Simulation summary

| Compound | System | Theory | Result |
|---|---|---|---|
| Heusler Co2FeGe | Ge 3d photoelectron line, reference: germanium, in space group 227 | DFT (r2SCAN) | core-level binding energy referenced to the Fermi level 29.22 eV; chemical shift of the core level -0.14 eV; ΔBE (initial-state contribution) 0.22 eV; final-state contribution to the core-level shift -0.36 eV |
| antiperovskite Ti3AlC | Al 2p3/2 photoelectron line | hybrid DFT (HSE06) | core-level binding energy referenced to the Fermi level 72.37 eV |